Calculated properties

Crystal & Symmetry & Functional & Bulk modulus B [GPa] \\
\hline
orthorhombic TiVSi & No. 62 & r²SCAN & 172 \\
tetragonal NiCuAl$_{2}$ & No. 123 & GGA-PBEsol & 152 \\
cubic LuAu$_{2}$ & No. 227 & GGA-PBEsol & 130 \\
tetragonal BeMoO$_{4}$ (beryllium molybdate) & No. 82 & SevenNet-0 (machine-learned potential) & 73 \\
cubic BaIrP & No. 198 & r²SCAN+rVV10 & 105 \\
NaAgO & I4/mmm & r²SCAN+rVV10 & 53 \\
tetragonal Ba$_{2}$HfMoO$_{6}$ & No. 123 & r²SCAN+U & 174 \\
RbScS2 & R-3m & GGA-PBEsol & 52 \\
cubic Li$_{2}$PtAl & No. 216 & GGA-PBEsol & 92 \\
BiNbSiO6 & P312 & r²SCAN & 168 \\
rhombohedral ZrSc$_{2}$B$_{6}$ & No. 166 & LDA & 228 \\
rhombohedral RbMn$_{3}$CrO$_{8}$ & No. 160 & r²SCAN+rVV10 & 60 \\